Calculated properties

## Ba6Ca5 (Immm)
DFT-r2SCAN results
energy above hull: 61 meV/atom
cohesive energy: 2.00 eV/atom
states at Fermi level: 0.74 per eV per atom
unenhanced Sommerfeld coefficient: 19.1 mJ/(mol K²)
density: 2.72 g/cm³

## Y3ScIn4 (P4/mmm)
DFT-r2SCAN results
energy above hull: 27 meV/atom
cohesive energy: 3.83 eV/atom
states at Fermi level: 0.51 per eV per atom
unenhanced Sommerfeld coefficient: 9.52 mJ/(mol K²)
density: 6.30 g/cm³

## BaZrWO6 (P-31c)
DFT-r2SCAN results
vibrational entropy (50 K): 28.8 J/(mol K)
vibrational entropy (100 K): 71.1 J/(mol K)
vibrational entropy (200 K): 146.7 J/(mol K)
vibrational entropy (298 K): 208.8 J/(mol K)
vibrational entropy (600 K): 343.8 J/(mol K)
vibrational entropy (1000 K): 452.7 J/(mol K)

## Sc2RhAu6 (C2/m)
DFT-r2SCAN results
energy above hull: 45 meV/atom
cohesive energy: 4.38 eV/atom
states at Fermi level: 0.32 per eV per atom
unenhanced Sommerfeld coefficient: 6.75 mJ/(mol K²)
density: 14.57 g/cm³
formation energy with spin-orbit coupling: -0.616 eV/atom

## SrRh2B2 (I4/mmm)
DFT-r2SCAN results
energy above hull: 32 meV/atom
cohesive energy: 5.63 eV/atom
states at Fermi level: 0.13 per eV per atom
unenhanced Sommerfeld coefficient: 1.50 mJ/(mol K²)
density: 6.53 g/cm³

## La2CuZn3 (Pmm2)
DFT-r2SCAN results
energy above hull: 26 meV/atom
cohesive energy: 3.02 eV/atom
states at Fermi level: 0.74 per eV per atom
unenhanced Sommerfeld coefficient: 10.44 mJ/(mol K²)
density: 6.73 g/cm³

## TiHf (Pmma)
PBEsol+DMFT results
electronic heat capacity coefficient γ: 4.888 mJ/(mol K²)

## Ca2NiI (P21/m)
PBEsol+DMFT results
electronic heat capacity coefficient γ: 2.640 mJ/(mol K²)

## GeB4O7 (Pmn21)
DFT-r2SCAN results
isochoric heat capacity (50 K): 11 J/(mol K)
isochoric heat capacity (100 K): 40 J/(mol K)
isochoric heat capacity (200 K): 100 J/(mol K)
isochoric heat capacity (298 K): 152 J/(mol K)
isochoric heat capacity (600 K): 240 J/(mol K)
isochoric heat capacity (1000 K): 275 J/(mol K)

## Cu2FeAl (P4/mmm)
DFT-r2SCAN results
energy above hull: 86 meV/atom
cohesive energy: 4.12 eV/atom
states at Fermi level: 0.48 per eV per atom
unenhanced Sommerfeld coefficient: 4.56 mJ/(mol K²)
density: 7.21 g/cm³

## Ti2Pt2Cu2InAl (P-4m2)
DFT-r2SCAN results
energy above hull: 6 meV/atom
cohesive energy: 4.97 eV/atom
states at Fermi level: 0.42 per eV per atom
unenhanced Sommerfeld coefficient: 7.84 mJ/(mol K²)
density: 10.41 g/cm³
formation energy with spin-orbit coupling: -0.654 eV/atom

## La2YCo (Pnma)
DFT-r2SCAN results
energy above hull: 68 meV/atom
cohesive energy: 4.17 eV/atom
states at Fermi level: 0.95 per eV per atom
unenhanced Sommerfeld coefficient: 8.96 mJ/(mol K²)
density: 6.11 g/cm³

## CaMg11Rh (C2/m)
DFT-r2SCAN results
energy above hull: 43 meV/atom
cohesive energy: 2.14 eV/atom
states at Fermi level: 0.49 per eV per atom
unenhanced Sommerfeld coefficient: 15.1 mJ/(mol K²)
density: 2.33 g/cm³

## La2MnTiO6 (P21/c)
r²SCAN+U results
vibrational entropy (50 K): 16 J/(mol K)
vibrational entropy (100 K): 59 J/(mol K)
vibrational entropy (200 K): 149 J/(mol K)
vibrational entropy (298 K): 224 J/(mol K)
vibrational entropy (600 K): 380 J/(mol K)
vibrational entropy (1000 K): 503 J/(mol K)

## LaIrIn5 (P4/mmm)
DFT-r2SCAN results
vibrational entropy (50 K): 49.0 J/(mol K)
vibrational entropy (100 K): 130.2 J/(mol K)
vibrational entropy (200 K): 238.0 J/(mol K)
vibrational entropy (298 K): 304.5 J/(mol K)
vibrational entropy (600 K): 425.6 J/(mol K)
vibrational entropy (1000 K): 513.8 J/(mol K)

## Ta2FeB2 (P4/mbm)
DFT-r2SCAN results
energy above hull: 0.0 meV/atom
cohesive energy: 7.31 eV/atom
states at Fermi level: 0.33 per eV per atom
unenhanced Sommerfeld coefficient: 3.85 mJ/(mol K²)
density: 12.96 g/cm³
formation energy with spin-orbit coupling: -0.718 eV/atom